First-principles data

compound	symmetry	case	method	remark	result	experiment
Cu₄In	No. 87	-	DFT-r2SCAN	-	weighted surface energy γ̄ (Wulff shape) 1.20 J/m^2; degree of flatness of the equilibrium particle shape 1; degree of elongation of the equilibrium particle shape 1.03; sphericity (Wulff construction) 0.93; energy of formation of a 5 nm nanocrystal 0.144 eV/atom	-
LaNi2Pt3	P6/mmm	-	DFT-r2SCAN	-	interband contribution to ε2 at 3 eV 15; interband contribution to ε2 at 5 eV 6.0	-
Y₃NiAl₃TiO₁₂	No. 206	-	DFT-r2SCAN	-	volume 11.3 Å^3/atom	-
TlAgCaF₆	No. 102	-	DFT-r2SCAN	-	DOS effective mass md* of the conduction band 0.66 m_0; CB effective density of states at room temperature 1.3e+19 cm^-3; energy separation to the next conduction band 0.74 eV; hole effective mass 4.9 m_0; effective hole mass for density of states calculations 20 m_0; effective density of states at the valence band edge at room temperature 2.3e+21 cm^-3	-
Ba₈SrSb₆	No. 148	-	r2SCAN+rVV10	-	elastic stiffness C11 49.4 GPa; elastic stiffness C12 26.3 GPa; elastic stiffness C13 17.9 GPa; elastic stiffness C33 42.0 GPa; elastic stiffness C44 16.0 GPa; elastic stiffness C14 0.0 GPa	-
Ta₁₄WIr	No. 65	-	DFT-r2SCAN	-	Ta 5d partial density of states at the Fermi level per eV per Ta atom 0.79; W 5d partial density of states at the Fermi level per eV per W atom 0.50; Ir 5d partial density of states at the Fermi level per eV per Ir atom 0.28	-
Ga₂B₃P₅	No. 44	-	DFT-HSE06	doubtful: it includes the strain energy of another functional's geometry	E_form -0.31 eV/atom	-
LiV₂I₆	No. 5	-	r2SCAN+U+rVV10	-	net μ_spin (SOC) 5.01 μB per formula unit	-
Rb₃PtO₂	No. 58	-	r2SCAN+rVV10	-	energy offset ΔE to the next same-spin valence band 0.00 eV	-
La₂InGa₂	No. 65	-	r2SCAN with the coupling to phonons	-	linear specific heat coefficient γel (r2SCAN, incl. any SOC correction) 9.67 mJ/(mol K²)	-
In₄SnBi₄	No. 87	-	r2SCAN+rVV10	-	electric field gradient (EFG) Vzz at bismuth nuclei 11.7 ×10²¹ V/m²; bismuth electric field gradient (EFG) asymmetry parameter 0.24; Bi quadrupolar coupling constant CQ (absolute value) 120 MHz; highest zero-field quadrupole resonance frequency of the Bi nuclei 19.8 MHz	-
NiPt₃Ge₂	No. 72	-	DFT-r2SCAN	-	interband contribution to ε2 at 0.5 eV 50; interband contribution to ε2 at 0.75 eV 40; interband contribution to ε2 at 1 eV 38; interband contribution to ε2 at 1.25 eV 38; interband contribution to ε2 at 1.5 eV 34; interband contribution to ε2 at 2 eV 20	-
ScSnF₅	No. 15	-	DFT-r2SCAN	-	E_hull 35 meV per atom; cohesive energy (E_coh) 5.10 eV/atom; mass density 3.81 g cm⁻³; heat of formation with spin-orbit effects included -3.423 eV/atom	-
FeGeAl	No. 107	-	DFT-PBEsol	-	unit-cell edge length a 3.137 Å; lattice constant c 7.848 Å; mass density 6.686 g cm⁻³; mean nearest-neighbour distance 2.506 Å	-
Zr₃Ru₃Ge₂Si	No. 189	-	DFT-r2SCAN	-	R(450 nm) 51 %; R(550 nm) 51 %; R(633 nm) 53 %; R(650 nm) 53 %	-
rhombohedral KHoS₂(101̄1) on top of cubic Si(100)	-	-	r2SCAN+rVV10	-	work of interfacial separation 1.05 J/m^2; shortest interatomic distance across the interface 2.21 Å; interfacial dipole shift -2.15 eV	-
NaPaO3	R-3c	-	r2SCAN+rVV10	-	bulk modulus K 113 GPa	-
Ti5Pt2C3	R-3m	-	DFT-r2SCAN	-	mean Bader atomic volume of titanium 8.6 Å^3; mean Bader atomic volume of platinum 22.2 Å^3; mean Bader atomic volume of carbon 12.5 Å^3	-
durangite (NaAl(AsO₄)F)	-	-	DFT-r2SCAN	-	electric field gradient (EFG) Vzz at fluorine nuclei 10.3 ×10²¹ V/m²; fluorine electric field gradient (EFG) asymmetry parameter 0.33	-
(010)-oriented TlI-type SnS surface	-	Sn-terminated, with S beneath, from the bulk band edges	r2SCAN+rVV10	-	VBM depth below vacuum 4.20 eV	SnS (Pnma): surface ionisation energy 4.71 eV (single crystal, 300 K, XPS)
AlB2-type YSi₂(101̄0) on top of orthorhombic CaCl₂(010), fit 2	-	-	r2SCAN+rVV10	-	shortest interatomic distance across the interface 2.82 Å; interfacial dipole shift -0.274 eV	-
Ca₂SeS	No. 129	-	DFT-r2SCAN	-	nearest-neighbour bond length d(Ca–S) 2.82 Å; nearest-neighbour bond length d(Ca–Se) 2.91 Å	-
CuMn₃Fe₈O₁₆	No. 160	-	DFT-HSE06	-	calculated Eg 1.52 eV	-
bcc Ta(110) on top of perovskite YScO₃(001)	-	-	r2SCAN+rVV10	this method failed a lab check: work of separation	work of interfacial separation 2.52 J/m^2	-
(001)-oriented Cr₂Fe surface	No. 69	11.9 Å thick layer	DFT-r2SCAN	-	distance between the top and bottom atomic planes of the slab 10.05 Å	-
Mo4C3	R-3m	-	PET-OMAD-S (machine-learned potential)	-	E_form -0.03 eV/atom	-
glassy SiAlPOx (Si:Al:P = 77:12:11)	-	-	DFT-r2SCAN	a learned potential made the glass	static relative permittivity εr 3.930	-
cassiterite (SnO₂)	-	Sn-site Pd	DFT-HSE06	further charges may be stable	emission FWHM at room temperature for electron capture in charge state +1 0.61 eV	-
KLiS	No. 129	at a temperature of 600 K	DFT-r2SCAN	-	grain-interior phonon thermal conductivity parallel to a at 100 nm grain size 1.6 W/mK; lattice thermal conductivity along the b axis within a single 100 nm grain 1.6 W/mK; intragrain lattice thermal conductivity along c for a grain size of 100 nm 0.92 W/mK	-
Sc₂(SeO₃)₃	No. 176	O-site F, 12i position, fractional coordinates 0.17, 0.75, 0.58	DD-RSH-CAM	-	(+/0) defect level above the top of the valence band 3.84 eV; (+/0) defect level below the bottom of the conduction band 4.15 eV; (0/-) defect level above the top of the valence band 5.01 eV; (0/-) defect level below the bottom of the conduction band 2.99 eV	-
Pd₄Cu₄Au	No. 139	-	DFT-r2SCAN	-	Pd 4d partial density of states at the Fermi level per eV per Pd atom 0.64; Cu 3d partial density of states at the Fermi level per eV per Cu atom 0.12; Au 5d partial density of states at the Fermi level per eV per Au atom 0.30	-
Ca₂NiAl₃	No. 166	-	DFT-r2SCAN	-	Ni quadrupolar coupling constant CQ (absolute value) 6.05 MHz; highest zero-field quadrupole resonance frequency of the Ni nuclei 3.03 MHz; electric field gradient (EFG) Vzz at aluminum nuclei -0.96 ×10²¹ V/m²; aluminum electric field gradient (EFG) asymmetry parameter 0.74; Al quadrupolar coupling constant CQ (absolute value) 3.40 MHz; highest zero-field quadrupole resonance frequency of the Al nuclei 0.939 MHz	-